Computed values

| Crystal | Space group | Method | Result |
|---|---|---|---|
| PdYAs | P6₃mc | r²SCAN | unit cell volume 119.5 Å³; number of atoms in the cell 6; volume per atom 19.92 Å³ |
| SnIrHfLi | F4̄3m | PET-OMat-S (machine-learned potential) | unit cell volume (Z = 4) 269.5 Å³ |
| Y₂Sr₂CP₂ | C2/m | r²SCAN | unit cell volume (28 atoms) 795.8 Å³ |
| BiGa₄In | P6/mmm | PBEsol | unit cell volume (6 atoms) 131.4 Å³; volume per atom 21.90 Å³ |
| PdPtFe₂ | I4/mmm | PBEsol | unit cell volume 106.3 Å³; number of formula units Z 2; volume per atom 13.28 Å³ |
| Nb₂TaTi | F4̄3m | LDA | unit cell volume 268.5 Å³; number of formula units Z 4; volume per atom 16.78 Å³ |
| Cu₂Ir₃ | R3̄m | MACE-MPA-0 (machine-learned potential) | unit cell volume (hexagonal axes) 204.8 Å³; number of atoms in the cell 15; volume per atom 13.66 Å³ |
| ordered W₀.₇₅Mo₀.₂₅Se₂ | P6̄m2 | rVV10 | unit cell volume 256.4 Å³; number of atoms in the cell 12 |